Computed values

Crystal; Symmetry; Theory; Result
Rb3NdBi2Se6; C2/m; r2SCAN+rVV10; "number of electrons in occupied 4p states per Rb atom 6.0; rubidium 4p band centre (filled states only, valence band top at zero) -10.47 eV; number of electrons in occupied 5d states per Nd atom 1.8; number of electrons in occupied 6s states per Bi atom 2.0; bismuth 6s band centre (filled states only, valence band top at zero) -9.70 eV; number of electrons in occupied 6p states per Bi atom 2.2"
Mg₄In₇Bi; C2/m, no. 12; DFT-r2SCAN; "number of electrons in occupied 5s states per In atom 1.4; occupied In 5s band center relative to the Fermi level -4.99 eV; number of electrons in occupied 5p states per In atom 2.2; occupied In 5p band center relative to the Fermi level -3.24 eV; number of electrons in occupied 6s states per Bi atom 1.8; occupied Bi 6s band center relative to the Fermi level -10.81 eV"
Ca2CmNbO6; Pc; DFT-r2SCAN; "number of electrons in occupied 2p states per O atom 5.0; oxygen 2p band centre (filled states only, valence band top at zero) -2.22 eV"
Ti₆PtGa₅; Immm, no. 71; DFT-r2SCAN; "number of electrons in occupied 3d states per Ti atom 2.9; occupied Ti 3d band center relative to the Fermi level -1.64 eV; number of electrons in occupied 5d states per Pt atom 8.8; occupied Pt 5d band center relative to the Fermi level -4.01 eV; number of electrons in occupied 4s states per Ga atom 1.1; occupied Ga 4s band center relative to the Fermi level -6.99 eV"
Y₂Ni₉In; Cmmm, no. 65; DFT-r2SCAN; "number of electrons in occupied 4d states per Y atom 2.2; occupied Y 4d band center relative to the Fermi level -2.71 eV; number of electrons in occupied 3d states per Ni atom 8.9; occupied Ni 3d band center relative to the Fermi level -1.86 eV; number of electrons in occupied 5s states per In atom 1.2; occupied In 5s band center relative to the Fermi level -6.84 eV"
Sc₃CoSn; P6₃/mmc, no. 194; DFT-r2SCAN; "number of electrons in occupied 5p states per Sn atom 3.5; occupied Sn 5p band center relative to the Fermi level -2.36 eV"
Y2CoSn4; Amm2; DFT-r2SCAN; "number of electrons in occupied 5p states per Sn atom 2.8; occupied Sn 5p band center relative to the Fermi level -2.99 eV"
Na₄PbSi₂Te₆; C2, no. 5; r2SCAN+rVV10; "number of electrons in occupied 6s states per Pb atom 2.0; lead 6s band centre (filled states only, valence band top at zero) -7.20 eV; number of electrons in occupied 6p states per Pb atom 1.8; number of electrons in occupied 3p states per Si atom 2.5; number of electrons in occupied 5s states per Te atom 1.8; tellurium 5s band centre (filled states only, valence band top at zero) -10.49 eV"
C₁₄H₂₂N₈O₁₂; P1̄, no. 2; r2SCAN+rVV10; "number of electrons in occupied 2p states per N atom 2.7; nitrogen 2p band centre (filled states only, valence band top at zero) -7.35 eV"
TiP; P6₃/mmc, no. 194; DFT-r2SCAN; "number of electrons in occupied 3d states per Ti atom 2.9; occupied Ti 3d band center relative to the Fermi level -2.62 eV; number of electrons in occupied 3p states per P atom 3.9; occupied P 3p band center relative to the Fermi level -3.71 eV"
Er₅(BO₃)₂F₉; C2/c, no. 15; DFT-r2SCAN; "number of electrons in occupied 2p states per F atom 5.6; fluorine 2p band centre (filled states only, valence band top at zero) -3.06 eV"
Cs₂KEuF₆; Fm3̄m, no. 225; DFT-r2SCAN; "number of electrons in occupied 4f states per Eu atom 6.1; europium 4f band centre (filled states only, valence band top at zero) -0.60 eV; number of electrons in occupied 2p states per F atom 5.7; fluorine 2p band centre (filled states only, valence band top at zero) -2.62 eV"
SrRh4Sb12; Im-3; DFT-r2SCAN; "number of electrons in occupied 4d states per Rh atom 8.4; occupied Rh 4d band center relative to the Fermi level -3.46 eV; number of electrons in occupied 5s states per Sb atom 1.7; occupied Sb 5s band center relative to the Fermi level -10.02 eV; number of electrons in occupied 5p states per Sb atom 3.3; occupied Sb 5p band center relative to the Fermi level -3.80 eV"
KSbTeO6; P312; DFT-r2SCAN; "number of electrons in occupied 5s states per Te atom 0.7; tellurium 5s band centre (filled states only, valence band top at zero) -9.05 eV; number of electrons in occupied 5p states per Te atom 1.3; tellurium 5p band centre (filled states only, valence band top at zero) -4.60 eV; number of electrons in occupied 2p states per O atom 5.0; oxygen 2p band centre (filled states only, valence band top at zero) -1.75 eV"
SrSmAlO4; I4mm; DFT-r2SCAN; "number of electrons in occupied 5d states per Sm atom 1.3; samarium 5d band centre (filled states only, valence band top at zero) -2.25 eV; number of electrons in occupied 3p states per Al atom 0.6; aluminum 3p band centre (filled states only, valence band top at zero) -3.58 eV; number of electrons in occupied 2p states per O atom 5.1; oxygen 2p band centre (filled states only, valence band top at zero) -1.83 eV"
SrSnGe; P6₃/mmc, no. 194; DFT-r2SCAN; "number of electrons in occupied 4p states per Ge atom 3.2; occupied Ge 4p band center relative to the Fermi level -3.26 eV"
CrRu₆Ga₅; Immm, no. 71; DFT-r2SCAN; "number of electrons in occupied 3d states per Cr atom 4.8; occupied Cr 3d band center relative to the Fermi level -1.88 eV; number of electrons in occupied 4d states per Ru atom 7.4; occupied Ru 4d band center relative to the Fermi level -2.16 eV; number of electrons in occupied 4s states per Ga atom 1.0; occupied Ga 4s band center relative to the Fermi level -7.37 eV"
CsLiTl₂Br₈; R32, no. 155; r2SCAN+rVV10; "number of electrons in occupied 5p states per Cs atom 6.0; cesium 5p band centre (filled states only, valence band top at zero) -6.67 eV; number of electrons in occupied 6s states per Tl atom 1.1; thallium 6s band centre (filled states only, valence band top at zero) -5.92 eV; number of electrons in occupied 6p states per Tl atom 1.4; number of electrons in occupied 4p states per Br atom 5.4"
Sc₃Co₇Ga₂; R3̄m, no. 166; DFT-r2SCAN; "number of electrons in occupied 3d states per Sc atom 1.9; occupied Sc 3d band center relative to the Fermi level -2.13 eV; number of electrons in occupied 3d states per Co atom 7.8; occupied Co 3d band center relative to the Fermi level -2.44 eV; number of electrons in occupied 4s states per Ga atom 1.2; occupied Ga 4s band center relative to the Fermi level -7.27 eV"
AlPO₄; C2/c, no. 15; DFT-r2SCAN; "number of electrons in occupied 3p states per Al atom 0.7; aluminum 3p band centre (filled states only, valence band top at zero) -4.30 eV; number of electrons in occupied 3p states per P atom 1.1; phosphorus 3p band centre (filled states only, valence band top at zero) -5.13 eV; number of electrons in occupied 2p states per O atom 5.1; oxygen 2p band centre (filled states only, valence band top at zero) -2.65 eV"
C₁₄H₁₀Br₂CuN₄; P2₁/c, no. 14; r2SCAN+rVV10; "number of electrons in occupied 3d states per Cu atom 9.4; copper 3d band centre (filled states only, valence band top at zero) -2.35 eV; number of electrons in occupied 2p states per C atom 2.6; carbon 2p band centre (filled states only, valence band top at zero) -5.49 eV; number of electrons in occupied 2p states per N atom 3.0; nitrogen 2p band centre (filled states only, valence band top at zero) -4.75 eV"
BiZrO4; P-1; DFT-r2SCAN; "number of electrons in occupied 2p states per O atom 4.9; oxygen 2p band centre (filled states only, valence band top at zero) -2.59 eV"
YCu₂Ge₂; P4/nmm, no. 129; DFT-r2SCAN; "number of electrons in occupied 4p states per Ge atom 3.2; occupied Ge 4p band center relative to the Fermi level -3.49 eV"
NiAu₆; C2/m, no. 12; DFT-r2SCAN; "number of electrons in occupied 3d states per Ni atom 8.9; occupied Ni 3d band center relative to the Fermi level -1.19 eV; number of electrons in occupied 5d states per Au atom 9.7; occupied Au 5d band center relative to the Fermi level -4.36 eV"